DFT results

compound	space group	system	method	remark	result
RbC4O2N2H3S	No. 12	at 300 K	DFT (r2SCAN)	-	median group speed of heat-carrying modes in the direction of poorest heat conduction 1.2 km/s
BaSnTeO6	P312	-	DFT (r2SCAN)	-	C11 204 GPa; C12 100 GPa; C13 50.7 GPa; C33 105 GPa; C44 34.7 GPa; C15 -15.2 GPa
RhPd2Zn5	No. 139	-	DFT (r2SCAN)	-	mean Rh Bader volume 18.1 Å^3; mean Pd Bader volume 16.1 Å^3; mean Zn Bader volume 12.0 Å^3
I-42d MgGeAs2(110) on I-42d AgInS2(110)	-	-	r2SCAN+rVV10	not checked against measurements	valence band offset ΔE_v (positive if lower in AgInS2) 0.41 eV; conduction band offset ΔE_c (positive if lower in AgInS2) 0.84 eV
defect chalcopyrite CdAl2Te4	I-4	-	Boltzmann equation in r2SCAN+rVV10	-	max/min LTC anisotropy at 300 K (DFT-r2SCAN + BTE) 1.08; 300 K lattice thermal conductivity (LTC) in the lowest-κ direction from r2SCAN Boltzmann transport calculations 3.51 W/(m K); average frequency-normalised phonon broadening at 300 K from r2SCAN including dispersion interactions 0.9 %; directionally averaged lattice thermal conductivity κ_L at 300 K from the r2SCAN phonon BTE 3.60 W/(m K)
Zr3Pd4Bi4	No. 121	-	r2SCAN shifted to the HSE06 gap	-	calculated absorption onset energy minus bandgap 0.72 eV; lowest photon energy with direct absorption coefficient α_dir ≥ 10 μm⁻¹ 1.41 eV; 589 nm absorption coefficient due to k-conserving transitions 61 per μm; ideal solar conversion efficiency of a 0.5 micron thick PV cell without phonon-assisted absorption 9.3 %
RbCuO	No. 139	-	r2SCAN with spin–orbit coupling	The undoped crystal's own electrons and holes change the coefficient by 10 μV/K or more up to 10¹⁸ per cm³ at 900 K, and the second set's often at heavier doping and lower temperature too. Those values hang on the gap, and on giving electrons and holes the same relaxation time. r2SCAN usually makes a gap too narrow; The holes are so heavy that they may hop rather than move in bands, which the calculation assumes	ratio of electrical conductivity to relaxation time at 900 K without doping 0.0016 ×10¹⁸ per Ω m s
Pd6Cu5Sn	No. 65	-	DFT (r2SCAN)	-	imaginary dielectric function ε_2 (interband only) at 0.5 eV 49; imaginary dielectric function ε_2 (interband only) at 0.75 eV 41; imaginary dielectric function ε_2 (interband only) at 1 eV 38; imaginary dielectric function ε_2 (interband only) at 1.25 eV 33; imaginary dielectric function ε_2 (interband only) at 1.5 eV 25; imaginary dielectric function ε_2 (interband only) at 2 eV 16
HfSn2S6	No. 12	two-dimensional crystal, 2 layers	HSE06@PBE	-	calculated band gap 1.9 eV
Hf2RhAu3	No. 99	-	PET-OMat-S (machine-learned potential)	-	lowest optical phonon frequency at Γ (imaginary shown as negative) 67.45 cm⁻¹
AgMnTiS4	Imma	-	DFT (r2SCAN)	-	average volume per atom 19 Å^3/atom
Ti2Pd3	No. 12	-	DFT (r2SCAN)	-	C44 78.3 GPa; C55 48.8 GPa; C66 88.1 GPa; C15 16.0 GPa; C25 -20.5 GPa; C35 -12.0 GPa